Computed values

At the PET-OMAD-S (machine-learned potential) level, ordered Sr$_{0.5}$Ca$_{0.5}$TiN$_2$ (#99) (remark: without LO-TO splitting) shows a highest zone-center phonon frequency of 809 cm⁻¹.
At the r2SCAN level, V$_4$CuGaC$_2$ (#187) shows a colour CIELAB (L*) of 76, a colour CIELAB (a*) of 0.00, a colour CIELAB (b*) of -1 and a colour CIELAB (C*) of 1.
At the r2SCAN level, Ca2SnMoO6 (P21/c) shows an electron mass (at 18° from the normal to the bc plane) of 2.3 m_e, an electron mass (along b) of 5.4 m_e and an electron mass (at 18° from c) of 20 m_e.
At the r2SCAN level, aluminum thallium sulfate (TlAl(SO$_4$)$_2$) (#164) shows a density of 4.06 g/cm³.